{"compound": "BeMgSn2P4", "space_group": "I-42m", "method": "PET-OMat-S+D3(BJ) (machine-learned potential)", "lowest zone-center optical phonon frequency (negative if imaginary) [cm⁻¹]": 94.39}
{"compound": "orthorhombic Rb6Cr7Te10", "space_group": "Amm2, #38", "method": "DFT (r2SCAN)", "shear modulus [GPa]": 7, "Young modulus [GPa]": 18}
{"compound": "monolayer WSe2 on Cd(0001)", "method": "r2SCAN+rVV10", "unrelaxed separation energy per unit area [J/m^2]": 0.420, "sheet-to-surface distance [Å]": 3.36, "WF of the contact [eV]": 3.861, "change in E_vac after adding the 2D layer [eV]": 0.115}
{"compound": "Nb6GaBi", "space_group": "Pm-3", "method": "DFT-PBEsol", "lowest zone-center optical phonon frequency (negative if imaginary) [cm⁻¹]": 30.66}
{"compound": "Na2CaCeTe4", "space_group": "P2/m", "method": "r2SCAN+rVV10 shifted to the HSE06 gap", "RI (long-wavelength limit)": 2.69, "ε∞": 7.25, "refractive index at a wavelength of 589 nm": 3.66, "birefringence in the long-wavelength limit": 0.249, "589 nm birefringence": 0.603, "direct absorption onset at α = 1 μm⁻¹ [eV]": 1.60}
{"compound": "Zn2InO2(PO4)", "space_group": "C2/c", "system": "holes", "method": "HSE06 with spin–orbit coupling", "maximum power factor divided by relaxation time at room temperature [×10¹⁰ W/(m K² s)]": 17, "maximum power factor divided by relaxation time at 600 K [×10¹⁰ W/(m K² s)]": 27, "maximum power factor divided by relaxation time at 900 K [×10¹⁰ W/(m K² s)]": 30}
{"compound": "Zn3In2Se6", "space_group": "R3", "system": "Zn vacancy", "method": "r2SCAN+rVV10 with HSE06 band edges", "no. of unpaired e⁻ (charge 0)": 0.00, "no. of unpaired e⁻ (charge -1)": 1, "no. of unpaired e⁻ (charge -2)": 0.00}
{"compound": "BaAgZn3", "space_group": "Fmm2", "method": "DFT (r2SCAN)", "bulk modulus B0 [GPa]": 49}